Computed values

Task: estimate the GFN1-xTB (tight binding) result for Sn3Ge12Si [P3m1, #156].
Answer: volume of the unit cell 408.1 Å³, number of atoms in the cell 16 and volume per atom 25.51 Å³

Task: estimate the DFT (r2SCAN) result for BaSrMgHgN [Pmmm].
Answer: volume of the unit cell (Z = 3) 394.2 Å³ and volume per atom 26.28 Å³

Task: estimate the r2SCAN+rVV10 result for Sr3SbI3 [Pm-3m, #221].
Answer: volume of the unit cell 292.5 Å³ and number of atoms in the cell 7

Task: estimate the DFT (PBEsol) result for Rb2PtAs2 [Cmcm, #63].
Answer: volume of the unit cell (20 atoms) 598.4 Å³

Q: What does DFT (PBEsol) give for Ru2RhCo [P2/m, #10]?
A: The volume of the unit cell is 50.60 Å³ and the number of atoms in the cell is 4.

Q: What does rSCAN give for CaGeS2 [R-3m]?
A: The volume of the unit cell (hexagonal axes, 12 atoms) is 260.5 Å³ and the volume per atom is 21.71 Å³.

Q: What does MS1 give for CrPt6Sn [P4/mmm, #123]?
A: The volume of the unit cell is 120.9 Å³ and the number of formula units Z is 1.

Q: What does DFT (r2SCAN) give for Ni2Pd16B3 [C2/m, #12]?
A: The volume of the unit cell (42 atoms) is 574.6 Å³ and the volume per atom is 13.68 Å³.